## corundum (Al$_{2}$O$_{3}$)
G0W0@HSE06 results
lowest direct HSE06+G0W0 bandgap: 10.00 eV
minimum direct gap minus fundamental gap (G0W0 on HSE06): 0.00 eV
experiment: band gap = 8.8 eV (α, 300 K)